Simulation summary

- C3Mg2Ti5 (R-3m, #166): r²SCAN magnetic moment 0.00 μB per formula unit
- Ca3S4Sr (R-3m, #166): HSEsol total magnetic moment 0.00 μB per formula unit
- C15 Ni2Zr: r²SCAN total spin moment per formula unit 0.00 μB
- Cr4N5Zr (R-3m, #166): r²SCAN total magnetization per formula unit 0.00 μ_B